Computed values

compound; space group; functional; result
InGa3P3Sb; Cm; r2SCAN; "unit cell volume 378.8 Å³; number of formula units Z 2"
SrCu3Ag2; P6/mmm; vdW-DF-cx; unit cell volume (Z = 1) 107.1 Å³
Al2P; P-3m1; PBEsol; "unit cell volume 99.54 Å³; number of formula units Z 2"
Sr2TaNO3; Immm; PET-MAD-S 1.6 (machine-learned potential); "unit cell volume 205.9 Å³; number of formula units Z 2"
Lu4Zr3O12; P-1; r2SCAN; "unit cell volume 481.5 Å³; number of atoms in the cell 38; volume per atom 12.67 Å³"
WAs; Cmcm; PBEsol; "unit cell volume 374.4 Å³; number of formula units Z 12; volume per atom 15.60 Å³"
lanthanum orthovanadate (LaVO4); P3_121; r2SCAN; unit cell volume (Z = 3) 318.4 Å³
cinnabar-type cadmium(II) telluride; -; PBEsol; "unit cell volume 181.9 Å³; number of formula units Z 3; volume per atom 30.32 Å³"